Calculated properties

Task: estimate the HISS result for MgAu$_3$B (Amm2).
Answer: unit cell volume (Z = 2) 164.3 Å³

Task: estimate the HSE12 result for MgBePH (P3m1).
Answer: unit cell volume (Z = 1) 47.83 Å³ and volume per atom 11.96 Å³

Q: What does r2SCAN meta-GGA give for CdAsP (C2)?
A: The unit cell volume is 286.5 Å³ and the number of atoms in the cell is 12.

Q: What does r²SCAN+D3(BJ) give for molybdenum dinitride (P6$_4$22)?
A: The unit cell volume (9 atoms) is 183.1 Å³.

Q: What does rev-vdW-DF2 give for Mg$_3$In$_2$As$_4$ (P$\bar{4}$2m)?
A: The unit cell volume (9 atoms) is 237.2 Å³ and the volume per atom is 26.35 Å³.

Task: estimate the r2SCAN meta-GGA result for Ru$_2$Ir$_3$ (C2/c).
Answer: unit cell volume 278.6 Å³, number of formula units Z 4 and volume per atom 13.93 Å³

Task: estimate the PET-OMat-S (machine-learned potential) result for CaFe$_2$PbO$_6$ (P4/mmm).
Answer: unit cell volume (Z = 1) 116.9 Å³

Q: What does PBE+D3(BJ) give for ScB7N8 (Imm2)?
A: The unit cell volume (Z = 2) is 301.8 Å³.

Q: What does HSE06 hybrid DFT give for Yb$_4$Bi$_2$O (I4/mmm)?
A: The unit cell volume is 353.2 Å³, the number of formula units Z is 2 and the volume per atom is 25.23 Å³.

Q: What does r2SCAN meta-GGA give for lithium nitridoferrate(III) (Cmce)?
A: The unit cell volume is 437.8 Å³ and the number of formula units Z is 8.

Task: estimate the r²SCAN+D3(BJ) result for SnPtS$_2$Te$_2$ (P2/m).
Answer: unit cell volume 154.6 Å³ and number of atoms in the cell 6

Q: What does HISS give for K$_2$HgSiSe$_4$ (I$\bar{4}$2m)?
A: The unit cell volume (Z = 2) is 441.4 Å³.

Q: What does MACE-MPA-0 (machine-learned potential) give for SrMn$_2$C$_2$ (I4/mmm)?
A: The unit cell volume (10 atoms) is 135.0 Å³.

Q: What does r2SCAN meta-GGA give for BaAs$_2$ (P2$_1$/m)?
A: The unit cell volume is 175.7 Å³ and the number of atoms in the cell is 6.

Q: What does r²SCAN+rVV10 give for Rb$_2$KVS$_4$ (Pmmn)?
A: The unit cell volume (Z = 2) is 479.4 Å³.

Q: What does PBE+D3(BJ) give for SnZnO$_2$ (Cm)?
A: The unit cell volume (Z = 6) is 391.6 Å³.